DFT results

We ran r2SCAN on trigonal Ti2VCN2 (No. 156) and found that its density of states within about 0.2 eV of the Fermi level is 0.443 states/eV per atom, its Drude plasma energy (mean over directions) is 5.083 eV, its Drude plasma energy (in the basal plane) is 5.208 eV, its Drude plasma energy (along c) is 4.824 eV, its resistivity times mean free path, ρλ (mean over directions) is 9.410 10⁻¹⁶ Ω m² and its resistivity times mean free path, ρλ (in the basal plane) is 8.826 10⁻¹⁶ Ω m².
When NiAs-type ScTe (under uniaxial strain of -1.2% in the [0001] direction) is calculated with PBEsol, the lowest optical phonon at the zone centre (negative if imaginary) is 121.4 cm⁻¹, the resistivity from phonons at 300 K (in the basal plane) is 59.06 μΩ cm, the resistivity from phonons at 300 K (along c) is 33.90 μΩ cm, the electron-phonon coupling constant λ is 0.365 and the electrons' mean free path at 300 K is 4.204 nm.
When the (110) facet of gallium phosphide GaP (d_slab = 5.8 Å) is calculated with PW91, the surface energy is 0.80 J/m2. When it is measured, the surface energy is 1.9 J/m² (zinc-blende, (110) face).
When cubic cesium strontium mercury antimonide CsSrHgSb (No. 216) is calculated with r²SCAN+rVV10, the energy of formation is -0.66 eV/atom.